Within r2SCAN meta-GGA, Al4MnCa [Pmma, orthorhombic] is found to have a calcium electric field gradient (Vzz) of 1.24 ×10²¹ V/m², a ηQ(Ca) of 0.28, a Ca NQCC (absolute value) of 1.22 MHz, a position of the highest-frequency peak in the calcium NQR spectrum of 0.260 MHz, a manganese electric field gradient (Vzz) of 1.67 ×10²¹ V/m² and a ηQ(Mn) of 0.86. ordered PdIn0.75Ga0.25 [R3, rhombohedral] was studied in r2SCAN meta-GGA, where its indium electric field gradient (Vzz) equals -8.46 ×10²¹ V/m², its ηQ(In) equals 0.28, its In NQCC (absolute value) equals 158 MHz, its position of the highest-frequency peak in the indium NQR spectrum equals 26.2 MHz, its gallium electric field gradient (Vzz) equals -7.63 ×10²¹ V/m² and its ηQ(Ga) equals 0.00.